First-principles data

crystal, symmetry, system, theory, "average κ_lat (r2SCAN+vdW, 300 K) [W/(m·K)]", 300 K lattice thermal conductivity (LTC) in the lowest-κ direction from r2SCAN Boltzmann transport calculations [W/(m·K)], ratio of maximum to minimum directional lattice thermal conductivity at room temperature from the Boltzmann transport equation with the r2SCAN functional, mean phonon Γ/ω at room temperature (r2SCAN BTE) [%], "relative coherence contribution to the lattice thermal conductivity at room temperature (BTE, r2SCAN) [%]"
Be2PoTe, R3m, temperature: 300, Boltzmann equation in r2SCAN+rVV10, 43.8, 33.38, 1.47, 0.36, 0.15